| formula | space group | theory | remark | result |
|---|---|---|---|---|
| Nb2In | P21/m | PBEsol | doubtful: it relaxed to a cell whose proportions differ from the given one's by over 8% | unit cell volume (6 atoms) 111.4 Å³ |
| ScC | Pnma | r2SCAN | - | unit cell volume 198.9 Å³; number of formula units Z 8 |
| HfNi2Si2 | Fmmm | MS0 | - | unit cell volume (Z = 4) 263.6 Å³; volume per atom 13.18 Å³ |
| CdHgS2 | P63mc | Stillinger-Weber (force field) | - | unit cell volume 199.9 Å³; number of formula units Z 2 |